Simulation summary

* ThPd3 (111) surface (space group Pm-3m): RPBE C adsorption energy (RPBE) 3.69 eV, O adsorption energy (RPBE) -0.40 eV, carbon adsorption energy minus oxygen adsorption energy calculated with the RPBE functional 4.09 eV